Calculated properties

compound  symmetry  theory  result
tetragonal Cu2GaInNi2Ti2  P-4m2, No. 115  DFT-r2SCAN  unit-cell volume 108.6 Å³; number of formula units Z 1
orthorhombic CrHfSi2Ti  Cmmm, No. 65  DFT-r2SCAN  unit-cell volume 299.9 Å³; number of atoms in the cell 20
trigonal HfLu2N3  P-3m1, No. 164  r2SCAN+SOC  unit-cell volume 75.27 Å³; number of formula units Z 1; volume per atom 12.54 Å³
tetragonal CoPt  P4/nmm, No. 129  DFT-r2SCAN  unit-cell volume (4 atoms) 52.86 Å³; volume per atom 13.21 Å³